Simulation summary

ZnInGaSnN4 (space group Amm2), Cm order with 50% unlike pairs; CAM-B3LYP (remark: doubtful: it includes the strain energy of another functional's geometry); energy relative to the ordered Pm structure: 22.55 meV per atom